DFT results

AgCuFeO₄ in C2/m, No. 12
functional: r2SCAN+U
bulk over shear modulus: 4.62
longitudinal sound speed: 4.98 km/s
transverse sound speed: 2.04 km/s
mean sound speed: 2.31 km/s
Debye temperature: 303 K
minimum lattice thermal conductivity: 0.98 W/(m K)